Simulation summary

Ba6Ti4O15 (space group Pm, #6) was studied in r2SCAN+rVV10, where its conventional cell volume (Z = 1) equals 357.0 Å³ and its volume per atom equals 14.28 Å³.

Within DFT (PBEsol), Ga7N2P2As3 (space group R3m) is found to have a conventional cell volume (hexagonal axes, Z = 3) of 780.9 Å³ and a volume per atom of 18.59 Å³.

In2GaAl2N5 (space group I-4m2) was studied in PET-OMat-S+D3(BJ) (machine-learned potential), where its conventional cell volume equals 251.6 Å³, its number of formula units Z equals 2 and its volume per atom equals 12.58 Å³.

Within PET-OMAD-S (machine-learned potential), TiWO4 (space group Cmmm, #65) is found to have a conventional cell volume of 128.8 Å³ and a number of formula units Z of 2.

Within SCAN, Ga5Ba4LiSe12 (space group P-421c, #114) is found to have a conventional cell volume of 1228 Å³ and a number of atoms in the cell of 44.

Within DFT (r2SCAN), Ti2Te (space group P63/mmc) is found to have a conventional cell volume (Z = 2) of 121.1 Å³ and a volume per atom of 20.18 Å³.

Within optPBE-vdW, Zn2MgGe3As6 (space group C2, #5) is found to have a conventional cell volume (Z = 2) of 589.4 Å³.

SrAs2O6 (space group P-31m) was studied in hybrid DFT (HSE06), where its conventional cell volume equals 111.6 Å³ and its number of atoms in the cell equals 9.

Hf2MoSiC4 (space group P3m1) was studied in DFT (PBEsol), where its conventional cell volume (8 atoms) equals 108.0 Å³.

Within AM05, AlInHg2Cl4 (space group Cm, #8) (remark: doubtful: it relaxed to a cell whose proportions differ from the given one's by over 8%) is found to have a conventional cell volume of 443.6 Å³ and a number of formula units Z of 2.

Within PBE+SOC, B3 MgS is found to have a conventional cell volume of 189.0 Å³ and a number of atoms in the cell of 8.

Within DFT (PBEsol), In2AuAgTe8 (space group P-1, #2) is found to have a conventional cell volume (12 atoms) of 333.6 Å³.

Al3Sc5N8 (space group Immm, #71) was studied in PET-OMAD-S (machine-learned potential), where its conventional cell volume equals 326.7 Å³ and its number of formula units Z equals 2.

Ga4AuCuLa6 (space group I4/mmm, #139) was studied in DFT (PBEsol), where its conventional cell volume equals 604.9 Å³ and its number of atoms in the cell equals 24.

CdPd6V (space group P4/mmm, #123) was studied in DFT (r2SCAN), where its conventional cell volume (Z = 1) equals 121.1 Å³.

AlZnIr2 (space group P4/mmm, #123) was studied in rev-vdW-DF2, where its conventional cell volume equals 54.81 Å³ and its number of formula units Z equals 1.

InF3 (space group Pm-3m) was studied in DFT (PBE), where its conventional cell volume (Z = 1) equals 73.72 Å³.

Within MACE-MPA-0 (machine-learned potential), PtZnTiMg (space group F-43m, #216) is found to have a conventional cell volume (16 atoms) of 253.2 Å³.

Within DFT (r2SCAN), AlInPt2Mg4 (space group P-6m2, #187) is found to have a conventional cell volume (8 atoms) of 149.6 Å³.

TaAlO4 (space group P-421m, #113) was studied in hybrid DFT (HSE06), where its conventional cell volume (12 atoms) equals 123.4 Å³.

Within SevenNet-0+D3(BJ) (machine-learned potential), ScNaS2 (space group R-3m, #166) is found to have a conventional cell volume (hexagonal axes) of 232.3 Å³ and a number of atoms in the cell of 12.

TiAcNaO4 (space group P4/nmm, #129) was studied in DFT (r2SCAN), where its conventional cell volume equals 193.5 Å³ and its number of formula units Z equals 2.

hcp K (space group P63/mmc, #194) was studied in DFT (PBEsol) (remark: doubtful), where its conventional cell volume equals 138.4 Å³ and its number of atoms in the cell equals 2.

Li2AgPb (space group F-43m) was studied in DFT (LDA), where its conventional cell volume (Z = 4) equals 278.5 Å³.